DFT results

SnGePb8 (space group No. 44) / revTPSS / volume of the unit cell (20 atoms) 780.8 Å³
PtSn3Te8 (space group No. 164) / PBEsol / volume of the unit cell (Z = 1) 341.4 Å³